## Mg3Al3Cd (Cm)
LDA results
unit-cell volume: 261.8 Å³
number of formula units Z: 2
volume per atom: 18.70 Å³

## VB2F8 (C2/m)
r²SCAN+D3(BJ) results
volume of the conventional unit cell (22 atoms): 252.5 Å³

## Sr2ZrSnO6 (Fm-3m)
r2SCAN results
volume of the unit cell: 554.2 Å³
number of atoms in the cell: 40

## Sn8SSe3Te4 (C2/m)
PET-MAD-S 1.6 (machine-learned potential) results
unit cell volume (32 atoms): 945.4 Å³

## Ce2Ru2Al2C (C2/m)
PBEsol results
cell volume V: 255.2 Å³
number of atoms in the cell: 14

## GaAl3As3Sb (Ima2)
GFN1-xTB (tight binding) results
unit-cell volume: 743.3 Å³
number of atoms in the cell: 32
volume per atom: 23.23 Å³

## ScAl2Si2 (P-3m1)
PBEsol results
unit cell volume: 90.55 Å³
number of formula units Z: 1

## LuAgAs4O12 (P-1)
PBEsol results
cell volume: 252.7 Å³
number of formula units Z: 1